Crystal & Space group & System & Functional & Width of the defect's emission band at half its height, at 300 K [eV] & Defect's Huang-Rhys factor \\
\hline
ordered Mg$_{0.75}$Cd$_{0.25}$S & P-43m & $\mathrm{Li_{Mg}}$ center & the study of a defect (r2SCAN, along one configuration coordinate) & 0.52 & 31.5 \\
HgCd$_{2}$S$_{3}$ & Cc & $\mathrm{Cu_{Cd}}$ center & the study of a defect (r2SCAN+rVV10, along one configuration coordinate) & 0.24 & 8.7 \\